Simulation summary

formula, space group, case, method, result
AuGa2Te4, P-42m, -, r²SCAN+rVV10, "electrons per atom (filled shells, Au 5d) 9.7; band centre from the Fermi level (filled shells, Au 5d) -4.02 eV; electrons per atom (filled shells, Ga 4s) 1.2; band centre from the Fermi level (filled shells, Ga 4s) -7.16 eV; electrons per atom (filled shells, Ga 4p) 1.9; electrons per atom (filled shells, Te 5s) 1.7"
Pd4Ti3, I4/mmm, -, r2SCAN, elastic constant (C11) 176 GPa; elastic constant (C12) 175 GPa; elastic constant (C13) 137 GPa; elastic constant (C33) 221 GPa; elastic constant (C44) 77.8 GPa; elastic constant (C66) 92.1 GPa
CaGaMg4, Pmma, -, r2SCAN, "electrons per atom (filled shells, Ga 4s) 1.7; band centre from the Fermi level (filled shells, Ga 4s) -6.43 eV; electrons per atom (filled shells, Ga 4p) 4.0; band centre from the Fermi level (filled shells, Ga 4p) -2.31 eV"
(100)-oriented Ni5Ta surface, Cmmm, 7.2 Å thick, r2SCAN, surface energy 2.69 J/m2
Ag2Sb2Sr, I4/mmm, -, r²SCAN+rVV10, nearest neighbours (Ag–Sb) 2.81 Å; nearest neighbours (Sr–Sb) 3.56 Å
GaInS2Te2Zn, P1, -, AM05, calculated band gap 1.09 eV
NaGe3AsP2, Pmc21, -, HSE06, calculated band gap 1.70 eV
C5H13Cl3N2Cd, P21, -, HSE06+D3, mean electron mass 1.16 m_e